Computed values

Formula & Symmetry & Theory & Remark & Result \\
\hline
ZrS & P4/nmm & PET-MAD-S 1.6 (machine-learned potential) & doubtful: it relaxed to a cell whose proportions differ from the given one's by over 8% & unit cell volume 74.62 Å³; number of atoms in the cell 4; volume per atom 18.65 Å³ \\
PbCl₂ & P2₁/m & vdW-DF2 & - & unit cell volume (Z = 2) 192.8 Å³ \\
YHBr₂ & P6₃/mmc & r2SCAN+rVV10 & - & unit cell volume 177.0 Å³; number of formula units Z 2 \\
Y₂GaAlO₆ & P6̄m2 & PBEsol & - & cell volume V (10 atoms) 119.8 Å³; volume per atom 11.98 Å³ \\
MoO2 & Fd-3m & BLYP & - & volume of the conventional unit cell (48 atoms) 660.5 Å³; volume per atom 13.76 Å³ \\
Pt2TeS3 & P-3m1 & r2SCAN+D3(BJ) & - & conventional cell volume 250.4 Å³; number of atoms in the cell 12 \\
PtSn & Pm3̄m & r2SCAN & - & volume of the conventional unit cell 37.54 Å³; number of atoms in the cell 2 \\
Ba₂Cd₄P₂SbAs & I4mm & r2SCAN & - & conventional cell volume 626.3 Å³; number of atoms in the cell 20 \\